Simulation summary

* MoLi₄O₅ [P1̄]: r²SCAN+U volumetric specific heat at 298 K from r2SCAN+U harmonic phonons 3.48 MJ/(m³·K)